ZrTiWN3 in P3m1 / PBE / volume of the unit cell 63.63 Å³ / number of atoms in the cell 6
Sc3Hf5N8 in R-3m / r2SCAN / volume of the unit cell (hexagonal axes, Z = 3) 551.0 Å³